Simulation summary

According to r²SCAN, AlBP<sub>2</sub> (space group P3m1, #156) has a volume of the conventional unit cell of 63.83 Å³, a number of formula units Z of 1 and a volume per atom of 15.96 Å³. According to r²SCAN+D4, (ClO2)ClO4 (space group Cc) has a unit cell volume of 505.0 Å³, a number of atoms in the cell of 32 and a volume per atom of 15.78 Å³. According to r²SCAN, CsYSc<sub>4</sub>Zr<sub>2</sub>N<sub>8</sub> (space group P2<sub>1</sub>/m, #11) has a conventional cell volume (Z = 2) of 458.2 Å³ and a volume per atom of 14.32 Å³. According to PBEsol, Cu<sub>2</sub>FeSiSe<sub>4</sub> (space group Fmm2, #42) has a unit cell volume of 651.1 Å³ and a number of formula units Z of 4. According to r²SCAN, Cd<sub>3</sub>NiCr<sub>8</sub>S<sub>16</sub> (space group Cmc2<sub>1</sub>, #36) has a unit cell volume (112 atoms) of 2099 Å³ and a volume per atom of 18.74 Å³. At the MACE-MPA-0 (machine-learned potential) level, Be<sub>4</sub>Se<sub>3</sub>S (space group Amm2, #38) shows a cell volume of 284.8 Å³ and a number of formula units Z of 2. According to r²SCAN+rVV10, In8Te3Se16S (space group I4/m) has a cell volume V of 1563 Å³, a number of atoms in the cell of 56 and a volume per atom of 27.91 Å³. According to PBEsol, rock-salt NaBr has a conventional cell volume of 206.9 Å³ and a number of atoms in the cell of 8. According to HSE06, CaZr(SO4)F4 (space group I-4) has a cell volume V (22 atoms) of 281.4 Å³. According to r²SCAN+rVV10, Al<sub>4</sub>As<sub>2</sub>Se<sub>3</sub> (space group Pnma, #62) has a unit-cell volume of 833.0 Å³ and a number of formula units Z of 4. At the r²SCAN level, ScZrPd4Ga2 (space group P-6m2) shows a unit cell volume (Z = 1) of 136.1 Å³. According to TPSSh, GeS<sub>2</sub> (space group I-42d, #122) has a unit cell volume (Z = 4) of 282.4 Å³.